{"formula": "P-3m1 Sb2Te(0001) on R-3m RbLaS2(0001)", "xc": "r²SCAN+rVV10 with HSE06 band edges", "remark": "this method failed a lab check: a barrier's change between two metals on one substrate", "Schottky barrier Φn [eV]": 3.07, "Schottky barrier Φp [eV]": 0.36}